{"compound": "Mn2NiMgAl4", "space_group": "Pmmm", "method": "PBEsol", "remark": "another spin order may be lower", "net magnetic moment per formula unit [μB]": 4.38}
{"compound": "FeCo6", "space_group": "R-3", "method": "revTPSS", "net magnetic moment per formula unit [μB]": 12.51}
{"compound": "Lu12Y11MoO26(O2)11", "space_group": "Cm", "method": "r²SCAN", "remark": "the magnetic order is undecided", "net magnetic moment per formula unit [μB]": 1.00}
{"compound": "Mn3ReO6", "space_group": "P1", "method": "r2SCAN+U", "net magnetic moment per formula unit [μB]": 1.0}
{"compound": "WVSeTe3", "space_group": "P3m1", "method": "rev-vdW-DF2", "remark": "another spin order may be lower", "net magnetic moment per formula unit [μB]": 0.79}
{"compound": "Sr2YF7", "space_group": "I4", "method": "r²SCAN", "net magnetic moment per formula unit [μB]": 0.00}
{"compound": "sodium lanthanum disulfide (NaLaS2)", "space_group": "Cm", "method": "r²SCAN", "net magnetic moment per formula unit [μB]": 0.00}
{"compound": "Hf3Te2", "space_group": "I4/mmm", "method": "r2SCAN+D4", "net magnetic moment per formula unit [μB]": 0.00}
{"compound": "NaPd2AlO6", "space_group": "C2/m", "method": "r2SCAN+rVV10", "net magnetic moment per formula unit [μB]": 0.00}
{"compound": "RaCoPoO6", "space_group": "C2", "method": "r2SCAN+U", "net magnetic moment per formula unit [μB]": 0.00}
{"compound": "LaV3O6", "space_group": "P63", "method": "r2SCAN+U", "remark": "the magnetic order is undecided", "net magnetic moment per formula unit [μB]": 0.00}
{"compound": "ZnAlAsSe", "space_group": "Cc", "method": "r2SCAN+rVV10", "net magnetic moment per formula unit [μB]": 0.00}